First-principles data

Compound	Space group	Functional	Result
Al₂Ge₂Sr	I4/mmm	r²SCAN	mean Sr Bader volume 20.6 Å³; mean Al Bader volume 9.1 Å³; mean Ge Bader volume 36.6 Å³
MgO₂₀P₄V₄	P1	r²SCAN+U	mean Mg Bader volume 5.2 Å³; mean V Bader volume 6.7 Å³; mean P Bader volume 2.7 Å³; mean O Bader volume 14.4 Å³
Ag₃InLa₄	R3̄m	r²SCAN	mean La Bader volume 25.4 Å³; mean Ag Bader volume 30.9 Å³; mean In Bader volume 34.7 Å³
Cs₂PaSc₂Te₆	C2/m	r²SCAN+rVV10	mean Cs Bader volume 40.0 Å³; mean Sc Bader volume 12.1 Å³; mean Pa Bader volume 23.1 Å³; mean Te Bader volume 47.5 Å³
RbCeMnSe3	Cmcm	r²SCAN+rVV10	mean Rb Bader volume 28.9 Å³; mean Ce Bader volume 21.1 Å³; mean Mn Bader volume 14.7 Å³; mean Se Bader volume 39.4 Å³
C26H10F2N4Se2	P-1	r²SCAN+rVV10	mean C Bader volume 9.7 Å³; mean H Bader volume 6.2 Å³; mean N Bader volume 22.5 Å³; mean Se Bader volume 27.7 Å³; mean F Bader volume 14.0 Å³
La₂PbPd₂	P4/mbm	r²SCAN	mean La Bader volume 22.3 Å³; mean Pd Bader volume 24.7 Å³; mean Pb Bader volume 32.5 Å³
NbRhV₂	Ama2	r²SCAN	mean Nb Bader volume 14.9 Å³; mean V Bader volume 11.4 Å³; mean Rh Bader volume 20.9 Å³
As₄Si₃	P4̄3m	r²SCAN	mean Si Bader volume 15.2 Å³; mean As Bader volume 26.4 Å³
dimanganese arsenide	P4/nmm	r²SCAN	mean Mn Bader volume 12.4 Å³; mean As Bader volume 22.3 Å³
LaRh₆SiSn₃	P6̄m2	r²SCAN	mean La Bader volume 21.1 Å³; mean Rh Bader volume 17.9 Å³; mean Sn Bader volume 17.8 Å³; mean Si Bader volume 9.8 Å³
C₄H₄ClCuN₂S	P1̄	r²SCAN+rVV10	mean Cu Bader volume 14.3 Å³; mean C Bader volume 9.1 Å³; mean N Bader volume 13.1 Å³; mean H Bader volume 4.7 Å³; mean S Bader volume 24.3 Å³; mean Cl Bader volume 32.4 Å³